{"formula": "Y-Sc-Rh compound YSc₂Rh₃", "sg": "P4/mmm, No. 123", "case": "neutral Rh-on-Y antisite, 24-atom supercell, elemental reference states", "xc": "HSE06 hybrid DFT", "remark": "doubtful: it includes the strain energy of another functional's geometry", "E_form [eV]": 2.0}
{"formula": "Ni-Zn compound Ni₂Zn₃", "sg": "P4/mmm, No. 123", "xc": "r2SCAN meta-GGA", "Ni 3d projected DOS at the Fermi level (states/eV per Ni atom)": 0.62, "Zn 3d projected DOS at the Fermi level (states/eV per Zn atom)": 0.008}
{"formula": "platinum rhodium oxide PtRhO₂", "sg": "R3̄m, No. 166", "xc": "r2SCAN meta-GGA", "DOS(E_F) (with SOC) [per eV per atom]": 0.10, "E_coh with spin-orbit coupling [eV/atom]": 4.73}
{"formula": "Cu₂DyGdO₂S₂", "sg": "P4mm, No. 99", "xc": "r2SCAN meta-GGA", "remark": "4f levels left out", "calculated electronic band gap [eV]": 1.9}